- Ni5GeB (P4/mmm, no. 123): r²SCAN log moment slope with log volume 5.52, hydrostatic bulk modulus 226 GPa
- Cu5F8 (C2/m, no. 12): r²SCAN log moment slope with log volume 0.03
- δ-Ti3Hg (Pm-3m): r²SCAN log moment slope with log volume 0.34, hydrostatic bulk modulus 115 GPa
- MoCr3B4 (Imm2, no. 44): r²SCAN log moment slope with log volume 5.76, hydrostatic bulk modulus 268 GPa